Calculated properties

When In2Te (space group P-3m1) is calculated with LDA, the volume of the conventional unit cell (Z = 1) is 83.91 Å³.

We ran r2SCAN+rVV10 on Hf3TiGe7TcF32 (space group Cm) and found that its volume of the conventional unit cell is 1308 Å³ and its number of formula units Z is 2.

When Rh2TiLi (space group Fm-3m) is calculated with PET-OMAD-S (machine-learned potential), the volume of the conventional unit cell is 208.3 Å³, the number of formula units Z is 4 and the volume per atom is 13.02 Å³.

We ran r2SCAN+U on VAl2O4 (space group Imma) and found that its volume of the conventional unit cell is 269.1 Å³ and its number of formula units Z is 4.

When OsNbAs (space group F-43m) is calculated with PBEsol, the volume of the conventional unit cell is 211.3 Å³ and the number of atoms in the cell is 12.

We ran HSE06 on AlIr3V2 (space group P4/mmm) and found that its volume of the conventional unit cell (Z = 1) is 80.48 Å³.

We ran PBEsol on Al2AgLiSe4 (space group I-4) and found that its volume of the conventional unit cell is 375.5 Å³ and its number of formula units Z is 2.

When Mg2SrSb2 (space group P-3m1) is calculated with PBE, the volume of the conventional unit cell (5 atoms) is 154.1 Å³.